Simulation summary

| crystal | space group | method | result |
|---|---|---|---|
| Ga3V4Ti2N3 | C2/c, #15 | r2SCAN | Ti 3d partial density of states at the Fermi level per eV per Ti atom 0.46; V 3d partial density of states at the Fermi level per eV per V atom 0.66; Ga 4s partial density of states at the Fermi level per eV per Ga atom 0.016; Ga 4p partial density of states at the Fermi level per eV per Ga atom 0.12; N 2p partial density of states at the Fermi level per eV per N atom 0.055 |
| Pd2ScBa | P4/mmm, #123 | r2SCAN | Ba 5d partial density of states at the Fermi level per eV per Ba atom 0.53; Sc 3d partial density of states at the Fermi level per eV per Sc atom 0.65; Pd 4d partial density of states at the Fermi level per eV per Pd atom 0.098 |